Fe3Na5Sb2O10 (P1) | r2SCAN+U | volume of the unit cell (Z = 2): 470.8 Å³
isoferroplatinum (Pt3Fe) | MS2 | volume of the unit cell: 57.20 Å³ | number of atoms in the cell: 4 | volume per atom: 14.30 Å³
ramsdellite titanium dioxide | DFT-r2SCAN | cell volume V: 136.0 Å³ | number of formula units Z: 4
AlZn2AgLa (Imm2) | DFT (LDA) | cell volume V (10 atoms): 193.5 Å³ | volume per atom: 19.35 Å³